Calculated properties

Calculations on Li2FeF4 in Pmmm with r2SCAN+U yield a volume per atom of 15.3 Å^3/atom.
With r2SCAN+rVV10, we obtain for V2MoTe2Se4 in P3m1 a volume per atom of 22.9 Å^3/atom.
With PBEsol, we obtain for Cs5RbCl2Br4 in C2/m a volume per atom of 43.7 Å^3/atom.
With SevenNet-0 (machine-learned potential), we obtain for BaBS3 in P1 a volume per atom of 26.4 Å^3/atom.